First-principles data

Compound  Symmetry  System  Theory  Remark  low-frequency dielectric constant
InTeI  P21/c, #14  -  r2SCAN+rVV10  -  10.4
M'-YTaO4  P2/c  -  GGA-PBE  -  18.3
TaNa7As4  Pmn21, #31  -  r2SCAN+rVV10  -  13.6
BaYIO6  P312  -  r²SCAN  -  11.6
ordered AlP0.5As0.5  P-4m2, #115  +1% uniaxial strain along [110]  GGA-PBEsol  doubtful  11.1
anti-CdCl2-type Cs2O  R-3m  +1.2% biaxial strain in the (0001) plane  r2SCAN+D3(BJ)  -  11.1
ScAuO2  R-3m, #166  -  r²SCAN  -  13.6
Pd3P2S8  P-3m1, #164  -  r2SCAN+rVV10  -  7.3